Simulation summary

formula & space group & system & method & average Mössbauer isomer shift (IS) referenced to ruthenium metal [mm/s] \\
\hline
intermetallic NbV$_{6}$Ru$_{5}$ & Cmmm, #65 & ruthenium-99 Mössbauer spectra & DFT-r2SCAN & 0.09 \\